formula	space group	method	result
orthorhombic NiPt3O6	Cmmm	r2SCAN+U	Bader partial charge averaged over Ni sites 1.36 e; Bader partial charge averaged over Pt sites 1.40 e; Bader partial charge averaged over O sites -0.93 e
orthorhombic Mg9Ag11In4	Cmmm	r²SCAN	Bader partial charge averaged over Mg sites 1.54 e; Bader partial charge averaged over Ag sites -1.18 e; Bader partial charge averaged over In sites -0.21 e
monoclinic La8Co3Ir2	C2/m	r²SCAN	Bader partial charge averaged over La sites 1.06 e; Bader partial charge averaged over Co sites -1.48 e; Bader partial charge averaged over Ir sites -2.01 e
orthorhombic Ba2CuAg	Amm2	r²SCAN	Bader partial charge averaged over Ba sites 1.05 e; Bader partial charge averaged over Cu sites -0.98 e; Bader partial charge averaged over Ag sites -1.13 e
tetragonal Pt5GeAs	P4/mmm	r²SCAN	Bader partial charge averaged over Pt sites -0.25 e; Bader partial charge averaged over Ge sites 0.79 e; Bader partial charge averaged over As sites 0.45 e
orthorhombic Sc4PBr6	Pbam	r2SCAN+rVV10	Bader partial charge averaged over Sc sites 1.66 e; Bader partial charge averaged over P sites -2.19 e; Bader partial charge averaged over Br sites -0.74 e
orthorhombic Pd14AuSb	Amm2	r²SCAN	Bader partial charge averaged over Pd sites -0.04 e; Bader partial charge averaged over Au sites -0.24 e; Bader partial charge averaged over Sb sites 0.78 e
orthorhombic Y11Pd4Al9	Cmmm	r²SCAN	Bader partial charge averaged over Y sites 1.48 e; Bader partial charge averaged over Pd sites -1.84 e; Bader partial charge averaged over Al sites -0.99 e
yuanjiangite (AuSn)	-	r²SCAN	Bader partial charge averaged over Au sites -0.68 e; Bader partial charge averaged over Sn sites 0.68 e
trigonal Hf4In2CP	P-3m1	r²SCAN	Bader partial charge averaged over Hf sites 1.52 e; Bader partial charge averaged over In sites -0.91 e; Bader partial charge averaged over C sites -2.32 e; Bader partial charge averaged over P sites -1.92 e
ScCrIr4Ga2	P4/mmm	r²SCAN	Bader partial charge averaged over Sc sites 1.61 e; Bader partial charge averaged over Cr sites 1.11 e; Bader partial charge averaged over Ir sites -1.02 e; Bader partial charge averaged over Ga sites 0.68 e
monoclinic FeSeO4·H2O	C2/c	r2SCAN+U	Bader partial charge averaged over Fe sites 1.56 e; Bader partial charge averaged over H sites 0.65 e; Bader partial charge averaged over Se sites 2.98 e; Bader partial charge averaged over O sites -1.17 e
monoclinic Ni4ZnGa	C2/m	r²SCAN	Bader partial charge averaged over Ni sites -0.15 e; Bader partial charge averaged over Zn sites 0.27 e; Bader partial charge averaged over Ga sites 0.35 e
monoclinic KCr3S5	C2/m	r²SCAN	Bader partial charge averaged over K sites 0.83 e; Bader partial charge averaged over Cr sites 1.40 e; Bader partial charge averaged over S sites -1.01 e
Sr2ZnPtO6	I4/m	r²SCAN	Bader partial charge averaged over Sr sites 1.64 e; Bader partial charge averaged over Zn sites 1.45 e; Bader partial charge averaged over Pt sites 1.92 e; Bader partial charge averaged over O sites -1.11 e
tetragonal La3Nb2P2N4	I4/mmm	r²SCAN	Bader partial charge averaged over La sites 1.81 e; Bader partial charge averaged over Nb sites 1.97 e; Bader partial charge averaged over P sites -1.38 e; Bader partial charge averaged over N sites -1.65 e
Cs2YbCl4	I4/mmm	r2SCAN+rVV10	Bader partial charge averaged over Cs sites 0.87 e; Bader partial charge averaged over Yb sites 1.59 e; Bader partial charge averaged over Cl sites -0.83 e
monoclinic ZrSnSi2O7	C2	r²SCAN	Bader partial charge averaged over Zr sites 2.74 e; Bader partial charge averaged over Sn sites 1.54 e; Bader partial charge averaged over Si sites 3.33 e; Bader partial charge averaged over O sites -1.56 e
GdAg3P2S8	C2/c	r²SCAN	Bader partial charge averaged over Ag sites 0.48 e; Bader partial charge averaged over Gd sites 1.95 e; Bader partial charge averaged over P sites 1.55 e; Bader partial charge averaged over S sites -0.81 e
monoclinic Hf3NiPd3As4	Pm	r²SCAN	Bader partial charge averaged over Hf sites 1.73 e; Bader partial charge averaged over Ni sites -0.09 e; Bader partial charge averaged over Pd sites -0.53 e; Bader partial charge averaged over As sites -0.87 e
orthorhombic Cu6ZnAl5	Immm	r²SCAN	Bader partial charge averaged over Cu sites -1.29 e; Bader partial charge averaged over Zn sites 0.13 e; Bader partial charge averaged over Al sites 1.52 e
trigonal BaCeV2O8	P-3m1	r²SCAN	Bader partial charge averaged over Ba sites 1.69 e; Bader partial charge averaged over Ce sites 2.49 e; Bader partial charge averaged over V sites 2.26 e; Bader partial charge averaged over O sites -1.09 e
orthorhombic Pd4Sb	Cmmm	r²SCAN	Bader partial charge averaged over Pd sites -0.18 e; Bader partial charge averaged over Sb sites 0.73 e
NbV3Ru4	P4/mmm	r²SCAN	Bader partial charge averaged over Nb sites 0.95 e; Bader partial charge averaged over V sites 1.14 e; Bader partial charge averaged over Ru sites -1.09 e
triclinic C10H26Cl2N6NiO8	P-1	r2SCAN+rVV10	Bader partial charge averaged over N sites -1.32 e; Bader partial charge averaged over H sites 0.39 e; Bader partial charge averaged over Ni sites 1.38 e; Bader partial charge averaged over C sites 0.77 e; Bader partial charge averaged over O sites -1.24 e; Bader partial charge averaged over Cl sites -0.76 e
RbSnF3	P21/c	r²SCAN	Bader partial charge averaged over Rb sites 0.91 e; Bader partial charge averaged over Sn sites 1.52 e; Bader partial charge averaged over F sites -0.81 e
monoclinic Cs2Co3RhF12	C2/m	r2SCAN+U	Bader partial charge averaged over Cs sites 0.95 e; Bader partial charge averaged over Co sites 1.71 e; Bader partial charge averaged over Rh sites 1.72 e; Bader partial charge averaged over F sites -0.73 e
tetragonal GdRh2B2C	I4/mmm	r²SCAN	Bader partial charge averaged over Gd sites 1.80 e; Bader partial charge averaged over Rh sites -0.48 e; Bader partial charge averaged over B sites 0.77 e; Bader partial charge averaged over C sites -2.38 e
tetragonal Ca4AgAl	P4/mmm	r²SCAN	Bader partial charge averaged over Ca sites 1.14 e; Bader partial charge averaged over Ag sites -2.43 e; Bader partial charge averaged over Al sites -2.15 e
orthorhombic Bi24O33(AsO4)2	P222	r²SCAN	Bader partial charge averaged over Bi sites 1.89 e; Bader partial charge averaged over As sites 2.75 e; Bader partial charge averaged over O sites -1.24 e
trigonal KRhZnH6	P312	r²SCAN	Bader partial charge averaged over K sites 0.84 e; Bader partial charge averaged over Rh sites 0.22 e; Bader partial charge averaged over Zn sites 0.93 e; Bader partial charge averaged over H sites -0.33 e
trigonal Nd2O2Se	P-3m1	r²SCAN	Bader partial charge averaged over Nd sites 2.09 e; Bader partial charge averaged over O sites -1.41 e; Bader partial charge averaged over Se sites -1.35 e